Calculated properties

Within r2SCAN, the (10-11) surface of Ru (space group P63/mmc) (ending in half a plane of Ru over Ru and Ru) is found to have an average surface stress (f<sub>xx</sub> + f<sub>yy</sub>)/2 (positive in tension) of 2.9 N/m. Within r2SCAN, the (1 0 1) facet of scheelite-type potassium tetraoxotechnetate(VII) (space group I4<sub>1</sub>/a, No. 88) (terminated by K over O) is found to have an average surface stress (f<sub>xx</sub> + f<sub>yy</sub>)/2 (positive in tension) of 0.0 N/m.